Cr$_2$N$_5$Nb$_2$W in Imm2 by MACE-MPA-0 (machine-learned potential) → conventional cell volume (20 atoms) 200.6 Å³
InK$_3$Na$_2$O$_4$ in P2$_1$/c by DFT-r2SCAN → conventional cell volume 724.4 Å³, number of formula units Z 4, volume per atom 18.11 Å³
BaCaSr$_2$ in F$\bar{4}$3m by DFT-r2SCAN → conventional cell volume (16 atoms) 872.8 Å³
Ru$_3$Ta$_2$ in C2/m by DFT-PBEsol → conventional cell volume (10 atoms) 151.0 Å³
Hg$_4$MgO$_5$ in I4/m by N12 → conventional cell volume 276.2 Å³, number of atoms in the cell 20, volume per atom 13.81 Å³
Hf$_3$MoN$_4$ in Cmmm by PET-OMat-S (machine-learned potential) → conventional cell volume 180.8 Å³, number of atoms in the cell 16
AlGeMn in I4mm by WC → conventional cell volume 77.27 Å³, number of atoms in the cell 6
Ba$_2$GaSn in P2$_1$/m by DFT-r2SCAN → conventional cell volume 304.3 Å³, number of formula units Z 2
AuInSm in P$\bar{6}$2m by DFT-r2SCAN → conventional cell volume 213.1 Å³, number of formula units Z 3
Al$_2$Pd in P$\bar{6}$2m by MS-B86bl → conventional cell volume 136.5 Å³, number of atoms in the cell 9
HgMg$_4$S$_5$ in I$\bar{4}$ by DFT-PBEsol → conventional cell volume 460.9 Å³, number of formula units Z 2
Cd3SiO5 in R3m by DFT-HSE06 → conventional cell volume (hexagonal axes) 464.9 Å³, number of atoms in the cell 27
skutterudite LaP$_{12}$Ru$_4$ by r²SCANh → conventional cell volume 523.3 Å³, number of formula units Z 2
In4BN2As3 in Cm by SevenNet-0 (machine-learned potential) → conventional cell volume (20 atoms) 417.7 Å³
B$_2$Fe$_5$Ge in I4/mcm by DFT-PBEsol → conventional cell volume (Z = 4) 315.5 Å³
Au$_4$ClI$_3$ in Imm2 by rev-vdW-DF2 → conventional cell volume 519.2 Å³, number of formula units Z 2, volume per atom 32.45 Å³
Al$_6$Fe$_5$Mn in Cmmm by DFT-r2SCAN → conventional cell volume 311.0 Å³, number of formula units Z 2, volume per atom 12.96 Å³
Br$_4$I$_2$K$_2$Ta in I4/mmm by PET-MAD-S 1.6 (machine-learned potential) → conventional cell volume 628.3 Å³, number of formula units Z 2
Bi$_2$Se$_5$Te in Cmcm by r²SCAN+rVV10 → conventional cell volume (32 atoms) 1068 Å³, volume per atom 33.36 Å³
CaMn2Bi2 in P-3m1 by DFT-r2SCAN → conventional cell volume 140.9 Å³, number of formula units Z 1
Ti3Al in P63/mmc by DFT (LDA) → conventional cell volume (Z = 2) 124.6 Å³, volume per atom 15.57 Å³
NScTi in P$\bar{6}$m2 by MS1 → conventional cell volume 84.44 Å³, number of formula units Z 2
N$_3$TaV$_2$ in R32 by LAK → conventional cell volume (hexagonal axes, 18 atoms) 172.7 Å³
Ta$_3$Te$_2$ in I4/mmm by r²SCAN+D4 → conventional cell volume 226.1 Å³, number of atoms in the cell 10, volume per atom 22.61 Å³
HgSeTeZn in R3m by MACE-MPA-0+D3(BJ) (machine-learned potential) → conventional cell volume (hexagonal axes) 346.3 Å³, number of atoms in the cell 12
PdPt$_2$Se$_6$ in P$\bar{3}$1m by r²SCAN+D3(BJ) → conventional cell volume 183.0 Å³, number of formula units Z 1
OSTh in P4/nmm by SevenNet-l3i5 (machine-learned potential) → conventional cell volume 107.6 Å³, number of formula units Z 2
CrRh$_2$Ti in Fm$\bar{3}$m by DFT-r2SCAN → conventional cell volume (Z = 4) 229.8 Å³
HgMgTe$_4$Zn$_2$ in P3m1 by AM05 → conventional cell volume 249.9 Å³, number of formula units Z 1
AsMn in Pnma by SevenNet-l3i5 (machine-learned potential) → conventional cell volume 114.8 Å³, number of atoms in the cell 8
Ag$_2$GeSiTe$_4$ in Fmm2 by rMS-RPBEl → conventional cell volume (32 atoms) 991.8 Å³
TlPbBr3 in Pm-3m by DFT-PBEsol → conventional cell volume 195.2 Å³, number of formula units Z 1, volume per atom 39.05 Å³